First-principles data

DFT-r2SCAN predicts that Cs₂Ac₂SeS₃ (space group Pm) (+1.6% [100] uniaxial strain, lateral dimensions fixed) has a lowest zone-center optical phonon frequency (negative if imaginary) of 40.30 1/cm, an average electronic part of the relative permittivity of 4.170 and a long-wavelength index of refraction (isotropic average) of 2.042.

DFT (LDA) gives intermetallic Ti₄NiCu (space group P4/mmm) a lowest zone-center optical phonon frequency (negative if imaginary) of 118.0 1/cm.

DFT-r2SCAN gives Cu2ZnPbSe4 (space group I-4) (at 2 GPa) a lowest zone-center optical phonon frequency (negative if imaginary) of 55.20 1/cm.

r²SCAN+D3(BJ) gives PtZr₃SSe₇ (space group P3m1) a lowest zone-center optical phonon frequency (negative if imaginary) of 17.23 1/cm.

DFT-HSE06 gives La₂Mn₂O₃Te₂ (space group I4/mmm) a lowest zone-center optical phonon frequency (negative if imaginary) of 61.39 1/cm.

MACE-MPA-0+D3(BJ) (machine-learned potential) predicts that As2Se3 (space group C2/m) (-1.5% uniaxial strain along [010]) has a lowest zone-center optical phonon frequency (negative if imaginary) of 45.71 1/cm.

DFT-HSE06 gives GeS₂ (space group I4̄2d) (biaxial ε_∥ = +1.5%, (001) plane) a lowest zone-center optical phonon frequency (negative if imaginary) of 96.32 1/cm.

SevenNet-l3i5 (machine-learned potential) predicts that TiCoAl (space group P-62m) has a lowest zone-center optical phonon frequency (negative if imaginary) of 89.10 1/cm.

DFT-PBEsol predicts that Zn₆PbS₆Se (space group R3m) (cell parameters taken from Zn₆HgS₆Se) has a lowest zone-center optical phonon frequency (negative if imaginary) of -33.73 1/cm.

MACE-MPA-0 (machine-learned potential) gives Ta₄NbCN₄ (space group P3m1) a lowest zone-center optical phonon frequency (negative if imaginary) of 57.53 1/cm.

DFT-HSE06 gives the silver antimonide Ag₃Sb (space group Pmmn) a lowest zone-center optical phonon frequency (negative if imaginary) of 49.22 1/cm.

SevenNet-0 (machine-learned potential) gives intermetallic NbRu₂CoAl₂ (space group Pmma) a lowest zone-center optical phonon frequency (negative if imaginary) of 35.51 1/cm.

DFT-r2SCAN predicts that the magnesium cadmium zinc sulfide MgCd₂ZnS₄ (space group Pm) has a lowest zone-center optical phonon frequency (negative if imaginary) of 43.31 1/cm, an average electronic part of the relative permittivity of 4.931 and a long-wavelength index of refraction (isotropic average) of 2.220.

DFT-r2SCAN gives BaAl₂Se₂Te₂ (space group Cccm) (ε_[100] = -1%, uniaxial) a lowest zone-center optical phonon frequency (negative if imaginary) of 27.64 1/cm, an average electronic part of the relative permittivity of 5.308 and a long-wavelength index of refraction (isotropic average) of 2.304.

PET-OMAD-S (machine-learned potential) gives Si4GeSn3 (space group R3m) (+2% biaxial strain in the (0001) plane) a lowest zone-center optical phonon frequency (negative if imaginary) of 26.57 1/cm.

SevenNet-0 (machine-learned potential) predicts that GeTiO₄ (space group Cc) (biaxial ε_∥ = -2%, (100) plane) has a lowest zone-center optical phonon frequency (negative if imaginary) of 23.27 1/cm.